First-principles data

At the PET-OMAD-S (machine-learned potential) level, a substitutional zirconium impurity at the tantalum site (Zr_Ta) in Ta₃Zn₂N in P4₁32, #213 (1 out of 12) shows a substitution energy of -0.42 eV.
At the r²SCAN level, Ti₄PtIn in C2/m, #12 shows a width of hyperbolic range of 0.00 eV and a mean interband ε2 from 800 to 2500 nm of 40.
According to r2SCAN+rVV10, Y₃Cu₂Ga in P-3m1, #164 has a shear modulus of 37 GPa and a Young's modulus of 95 GPa.
At the r2SCAN + SOC level, IrSbS₄ in C2/m, #12 (remark: The undoped crystal's own electrons and holes change the coefficient by 10 μV/K or more up to 10¹⁸ per cm³ at 900 K, and the second set's often at heavier doping and lower temperature too. Those values hang on the gap, and on giving electrons and holes the same relaxation time. r2SCAN usually makes a gap too narrow. HSE06 gives these bands a gap of 1.78 eV) shows a undoped Seebeck coefficient (best conducting, 600 K) of 184 μV/K, a undoped Seebeck coefficient (best conducting, 900 K) of 196 μV/K, a undoped Seebeck coefficient (second, 600 K) of -286 μV/K, a undoped Seebeck coefficient (second, 900 K) of -179 μV/K, a undoped Seebeck coefficient (third, 600 K) of -266 μV/K and a undoped Seebeck coefficient (third, 900 K) of -115 μV/K.
At the r²SCAN level, SrAg(HF₂)F₄ in P-1, #2 shows an electron mass (at 19° from [110]) of 3.5 m_e and an electron mass (at 25° from [10−1]) of 7.7 m_e.
According to r2SCAN+rVV10, Bi2Po2Se in R-3m has an energy above hull of 0.0 meV/atom, a cohesive energy of 2.81 eV/atom, a density of 8.90 g/cm³ and a formation energy with spin-orbit coupling of -0.186 eV/atom.
According to r2SCAN+rVV10 shifted to the HSE06 gap, C₃₀H₂₈Cu₂N₆O₁₂ in P-1, #2 has a refractive index at long wavelengths of 1.77, an electronic permittivity of 3.12, a refractive index at 589 nm of 1.81, a birefringence at long wavelengths of 0.192, a birefringence at 589 nm of 0.212 and a Abbe number of 25.
At the r²SCAN level, NbZnAl₂ in I-4m2, #119 shows a calculated band gap of 0.00 eV.
At the r²SCAN level, Hf₆FePt₂ in Amm2, #38 shows a width of hyperbolic range of 0.00 eV and a mean interband ε2 from 800 to 2500 nm of 53.
At the HSE level, a neutral vacancy on the germanium sublattice (V_Ge) (site 3 of 3) in Ti₅Pt₃Ni₂Ge₅ in C2, #5 (calculated in a cell of 30 atoms) shows a calculated widest gap near the Fermi level of 0.550 eV, a calculated gap between filled and empty levels of 0.550 eV, a net spin moment of the cell of 2 μB and a largest spin moment on one atom of 0.478 μB.
At the r²SCAN level, NiHf in P31m, #157 shows a lattice constant a of 7.619 Å, a lattice constant c of 5.626 Å, a density of 12.53 g/cm³, a mean distance to the nearest neighbour of 2.601 Å and a shortest distance from Ni to another atom of 2.515 Å.
According to r²SCAN, Sr₃Cu₈Sn₄ in P6₃mc, #186 has a states at the Fermi level per eV per atom of its element (Sr 4d) of 0.39, a states at the Fermi level per eV per atom of its element (Cu 3d) of 0.10, a states at the Fermi level per eV per atom of its element (Sn 5s) of 0.029 and a states at the Fermi level per eV per atom of its element (Sn 5p) of 0.56.